Formula & Symmetry & Theory & Remark & Result \\
\hline
Sc2GaAlO6 & R3 & RPBE & - & unit-cell volume (hexagonal axes, 30 atoms) 328.0 Å³; volume per atom 10.93 Å³ \\
CoFe & R$\bar{3}$m & LDA & doubtful & volume of the unit cell (hexagonal axes) 57.55 Å³; number of atoms in the cell 6; volume per atom 9.592 Å³ \\